| Crystal | Symmetry | Case | Method | Result |
|---|---|---|---|---|
| MgH₄O₂I₂ | No. 12 | - | GGA-PBEsol | frequency of the lowest Γ-point optical mode (negative values denote imaginary frequencies) 35.53 cm^-1; average high-frequency dielectric constant 3.072; n_∞ (orientational average) 1.753 |
| MgZnO2 | P-6m2 | at 4.5 GPa | GGA-PBEsol | frequency of the lowest Γ-point optical mode (negative values denote imaginary frequencies) 199.4 cm^-1; mean κ_lat (T = 300 K) 33.21 W/(m K); lattice thermal conductivity perpendicular to the c axis at 300 K 26.42 W/(m K); lattice thermal conductivity in the c direction at 300 K 46.77 W/(m K); directionally averaged lattice thermal conductivity at 300 K without isotope scattering 34.84 W/(m K) |
| Br | No. 69 | at 2 GPa | vdW-DF3-opt2 | frequency of the lowest Γ-point optical mode (negative values denote imaginary frequencies) 39.46 cm^-1 |
| Rb2AgRhH6 | P-3m1 | -4.5% biaxial strain in the (0001) plane, other dimensions held | r²SCAN | frequency of the lowest Γ-point optical mode (negative values denote imaginary frequencies) 36.50 cm^-1; average high-frequency dielectric constant 3.600; n_∞ (orientational average) 1.897; signed birefringence (n_ε − n_ω) 0.394 |